Computed values

[PBE+U] TbGd2Pd in Pnma: unit cell volume (16 atoms) = 459.5 Å³, volume per atom = 28.72 Å³
[rVV10] Pb2SnTiS6 in Pm: unit cell volume = 261.2 Å³, number of atoms in the cell = 10, volume per atom = 26.12 Å³
[optB86b-vdW] monoclinic CaGeTe2 in Pm: unit cell volume (4 atoms) = 120.8 Å³
[DFT-r2SCAN] Cu5ScO4 in P4/mmm: unit cell volume = 113.1 Å³, number of formula units Z = 1
[DFT-r2SCAN] tetragonal MnAl2 in P4/mmm: unit cell volume = 48.97 Å³, number of atoms in the cell = 3
[DFT-r2SCAN] rhombohedral Ba2CuReO6 in R3m: unit cell volume (hexagonal axes) = 411.3 Å³, number of atoms in the cell = 30
[r2SCAN+rVV10] Hf3SnS5Te3 in P3m1: cell volume (Z = 1) = 308.5 Å³, volume per atom = 25.71 Å³
[DFT-r2SCAN] NaLaAl4Si4 in C2/m: unit cell volume = 430.4 Å³, number of formula units Z = 2, volume per atom = 21.52 Å³